Formula, Space group, Case, Method, Result
Ca2Ni6P5, "I4/mmm, No. 139", -, r²SCAN, superconducting pairing gap 0.016 meV; superconducting London penetration depth 56 nm; coherence length 3900 nm; phonon-enhanced Sommerfeld coefficient 22 mJ/(K² mol of formula units); N(EF) for both spins 0.54 per eV per atom; Drude plasma energy 4.1 eV
KBiS2, R-3m, -, HSE06 + spin-orbit coupling, σ/τ at zero doping and T = 900 K 0.0017 ×10¹⁸ per Ω m s
cesium calcium iodide (CsCaI3), "Cmcm, No. 63", "selenium replacing iodine (Se_I) (5-fold site), 1 in 18", PBEsol, net spin magnetic moment per cell 1 μB; maximum spin magnetic moment on a single atom 0.614 μB
La2MgCu4Al3, P-4m2, -, r²SCAN, La 5d PDOS at EF (states/eV/La atom) 1.40; La 4f PDOS at EF (states/eV/La atom) 0.089; Cu 3d PDOS at EF (states/eV/Cu atom) 0.12; Al 3p PDOS at EF (states/eV/Al atom) 0.71
hexagonal cadmium sulfide (0001)A/rhombohedral Sb2Te2Se (0001) interface, -, -, r2SCAN+rVV10 with HSE06 band edges, VBO (film relative to the substrate) -0.839 eV; CBO (film relative to the substrate) 1.15 eV
SrPb(CN2)Cl2, "Cm, No. 8", -, r²SCAN, energy above the convex hull 6 meV atom⁻¹; cohesive energy per atom 4.71 eV per atom; theoretical density 4.50 g cm⁻³; spin-orbit-corrected formation energy per atom -1.177 eV per atom
NbSeCl3, "P2/c, No. 13", hole trapped by its own lattice distortion, r2SCAN+rVV10, polaron binding energy 0.14 eV; energy level above the valence band maximum 0.55 eV; lattice distortion energy 0.41 eV; hopping activation energy Ea 0.08 eV
Ba2La3Si3O12F(0001) surface, "P63/m, No. 176", "top layer half a layer of Ba, then 3 O, La3Si3O6F, 3 O, 2 Ba and 3 O", r²SCAN, occupied surface-state energy referenced to the valence band top 0.18 eV; half the trace of the surface stress tensor (tensile positive) 0.3 N/m